Computed values

crystal	symmetry	functional	result
TiSnS$_{2}$Se$_{2}$	P3m1, No. 156	DFT (LDA)	volume of the conventional unit cell 255.4 Å³; number of formula units Z 2
CuAu-type GaInP$_{2}$	-	DFT-r2SCAN	unit cell volume 91.56 Å³; number of formula units Z 1
SnLa$_{2}$CaN	P4/mmm, No. 123	DFT-HSE06	volume of the unit cell (5 atoms) 127.9 Å³
cubic dititanium carbide	-	DFT-r2SCAN	unit cell volume (48 atoms) 640.8 Å³; volume per atom 13.35 Å³
RbNa	Pm-3m	PET-OMat-S (machine-learned potential)	unit cell volume 123.5 Å³; number of formula units Z 1
InNi$_{3}$Y$_{2}$Ge$_{4}$	P$\bar{4}$m2, No. 115	DFT-HSE06	unit cell volume (10 atoms) 170.6 Å³
antiferroelectric potassium cyanide	-	PBE0	cell volume 138.7 Å³; number of formula units Z 2
palladium diarsenide (PdAs$_{2}$)	C2/c, No. 15	DFT (LDA)	unit cell volume 226.8 Å³; number of formula units Z 4